Simulation summary

Task: estimate the r2SCAN+rVV10 result for cubic TiC(100) with a zircon-type ZrSiO₄(110) overlayer (remark: an idealized interface; this method failed its lab check).
Answer: inverse interface capacitance with relaxed ions 1.3 m²/F and added equivalent oxide thickness with relaxed ions 0.4 Å

Task: estimate the r2SCAN+rVV10 result for tetragonal Mo₂N(001) with a tetragonal LaOCl(001) overlayer (remark: an idealized interface; this method failed its lab check).
Answer: inverse interface capacitance with relaxed ions -1.3 m²/F and added equivalent oxide thickness with relaxed ions -0.4 Å

Task: estimate the r2SCAN+rVV10 result for face-centered cubic Al(111) with a cubic BaF₂(111) overlayer (remark: an idealized interface; this method failed its lab check).
Answer: inverse interface capacitance with relaxed ions -0.1 m²/F and added equivalent oxide thickness with relaxed ions 0.0 Å